Computed values

Cs2TaOBr5 (No. 107) / HSE06 / volume of the unit cell (18 atoms): 654.3 Å³ / volume per atom: 36.35 Å³